TaTiSe (P4/nmm) was studied in r2SCAN+D4, where its sliding energy barrier equals 5.95 meV/Å^2 and its interlayer slip barrier (harder-to-shear interface if there are two) equals 5.95 meV/Å^2.

Ti₂S₃ (P6₃/mmc) was studied in r2SCAN+rVV10, where its sliding energy barrier equals 2.81 meV/Å^2 and its interlayer slip barrier (harder-to-shear interface if there are two) equals 2.81 meV/Å^2.

Within r2SCAN+D4, GaSbTe (Pbam) is found to have a sliding energy barrier of 3.27 meV/Å^2 and an interlayer slip barrier (harder-to-shear interface if there are two) of 3.27 meV/Å^2.

TaSe₃ (P2₁/m) was studied in r2SCAN+D4, where its sliding energy barrier equals 4.33 meV/Å^2 and its interlayer slip barrier (harder-to-shear interface if there are two) equals 4.33 meV/Å^2.

Within r2SCAN+rVV10, AuV2Se4 (Cm) is found to have a sliding energy barrier of 2.21 meV/Å^2 and an interlayer slip barrier (harder-to-shear interface if there are two) of 2.21 meV/Å^2.